With DFT (r2SCAN), we obtain for TiNbVSn [F-43m, cubic] a plasma energy of 0.52 eV, a root-mean-square Fermi velocity of 2.07 ×10⁵ m/s, a ρ_0λ product of 419 ×10⁻¹⁶ Ω m² and a spin polarization of the current of 68 %.
With r2SCAN+U, we obtain for Ni2WO6 [P-3, trigonal] a highest magnetic moment on any atom of 1.71 μB, a J_s of 0.00 T and a ferromagnetic stabilization energy relative to the lowest competing magnetic order of -7 meV per magnetic atom.
With DFT (r2SCAN), we obtain for the KAsO3 (010) surface [P212121, orthorhombic] (O-terminated, with O beneath, from the bulk band edges) a CBM depth below vacuum of 4.04 eV.
With AM05, we obtain for C4I2F6Te [C2/c] a conduction-band effective mass of 2.92 m₀.
Calculations on RbMgZnF6 [Imma, orthorhombic] with DFT (r2SCAN) yield a N(E_F) of 0.34 per eV per atom.
Calculations on Ti7Zn3 [C2/m, monoclinic] with DFT (r2SCAN) yield a distance between nearest titanium atoms of 2.71 Å, a distance between nearest zinc atoms of 2.71 Å and a shortest Ti–Zn distance of 2.81 Å.
With r2SCAN+rVV10, we obtain for La2Sc2Sb2P [I4/mmm] a cell volume per atom of 27.6 Å^3/atom.
Calculations on Ca4CoNi2C5 [C2/m, monoclinic] with DFT (r2SCAN) yield a second-order elastic constant C44 of 32.5 GPa, a second-order elastic constant C55 of 79.2 GPa, a second-order elastic constant C66 of 11.2 GPa, a second-order elastic constant C15 of -21.2 GPa, a second-order elastic constant C25 of 0.0 GPa and a second-order elastic constant C35 of -18.6 GPa.
With DFT (r2SCAN), we obtain for Ag3BiO4 [P-43n, cubic] a volume-normalised absorption cross-section of a small spherical particle in water over 400–700 nm of 10 μm²/μm³ and a volume-normalised absorption cross-section of a small spherical particle in water over 700–1350 nm of 13 μm²/μm³.
With DFT (r2SCAN), we obtain for alpha-V3S a free-carrier plasma energy without interband screening of 1.95 eV, a lowest principal unscreened plasma frequency of 1.70 eV, a lowest plasmon excitation energy of 23.33 eV, a localized surface plasmon resonance quality factor −ε_1/ε_2 at 633 nm of 0.09, a solar absorptance of an opaque sample of 36 % and a visible light transmission (VLT) through a 10 nm film of 14 %.
Calculations on NbW6Mo [P4/mmm, tetragonal] with DFT (r2SCAN) yield a Drude plasma frequency of 6.4 eV, a Fermi-surface rms of the electron group velocity of 0.85 ×10⁶ m/s, an ω_log of 20 meV, a λ-weighted rms phonon frequency √⟨ω²⟩ of 22 meV, a λ⟨ω²⟩ of 100 meV² and a phonon energy at which the cumulative electron-phonon coupling λ(ω) reaches half its total of 21 meV.
With DFT (r2SCAN), we obtain for Ca3Ag4Ga4 [Immm, orthorhombic] a distance between nearest gallium atoms of 2.54 Å, a shortest Ag–Ga distance of 2.60 Å, a shortest Ca–Ag distance of 3.19 Å and a shortest Ca–Ga distance of 3.22 Å.
Calculations on Tl3Sr2BiO8 [R3m, rhombohedral] with DFT (r2SCAN) yield a formation energy from the elements of -1.49 eV/atom.
Calculations on LaPTe [Pnma, orthorhombic] with r2SCAN+rVV10 yield a solar absorptance of an opaque sample of 63 %, a visible light transmission (VLT) through a 10 nm film of 37 %, a spectral width of the indefinite-permittivity range of 0.00 eV and a ⟨ε_2^inter⟩ (800–2500 nm) of 4.9.
With r2SCAN+rVV10, we obtain for Mg2Ga2Se5 [P-3m1, trigonal] an energy above the convex hull of 8 meV per atom, an E_coh per atom of 3.62 eV/atom and a density of 4.64 g/cm3.
Calculations on Cr7Pb [I4/mmm, tetragonal] (at the lattice parameters of Cr7Ga) with DFT (PBEsol) (remark: doubtful) yield a bulk elastic modulus of 280 GPa.
Calculations on Ag2MnO2(PO4) [C2/m, monoclinic] with r2SCAN+U yield a plasma energy of 0.63 eV, a root-mean-square Fermi velocity of 1.02 ×10⁵ m/s, a ρ_0λ product of 144 ×10⁻¹⁶ Ω m², a minimum plasma frequency of 0.27 eV, a plasma frequency along the direction where it is highest of 0.83 eV and a ρλ along the most favorable axis of 92.0 ×10⁻¹⁶ Ω m².
With r2SCAN+rVV10, we obtain for C8H16Au2N8Pt [P-1, triclinic] a second-order elastic constant C45 of 1.4 GPa, a second-order elastic constant C46 of 2.7 GPa and a second-order elastic constant C56 of 3.7 GPa.
With DFT (r2SCAN), we obtain for BaMg3Rh2 [Cmcm, orthorhombic] a free-carrier plasma energy without interband screening of 2.90 eV, a lowest principal unscreened plasma frequency of 2.55 eV, a lowest plasmon excitation energy of 9.39 eV, a localized surface plasmon resonance quality factor −ε_1/ε_2 at 633 nm of 0.32, a solar absorptance of an opaque sample of 41 % and a visible light transmission (VLT) through a 10 nm film of 30 %.
With DFT (PBEsol), we obtain for TiSi2 [P6422] a calculated VBM–CBM gap of 0.00 eV. As measured, TiSi2 (face-centred orthorhombic, Fddd) has a band gap of 0 eV (a metal, no gap).
With DFT (r2SCAN), we obtain for AlSiTaO6 [P42nm, tetragonal] a cell volume per atom of 9.4 Å^3/atom.
With DFT (r2SCAN), we obtain for Pd2Au2Al [I4/mmm] a cell volume per atom of 15.6 Å^3/atom.
Calculations on PbBi2SnO6 [R3] with HSEsol yield a cell volume per atom of 15.3 Å^3/atom.
Calculations on C9H9N3O4 [P-1, triclinic] with r2SCAN+rVV10 yield an energy above the convex hull of 303 meV per atom, an E_coh per atom of 4.92 eV/atom and a density of 1.56 g/cm3.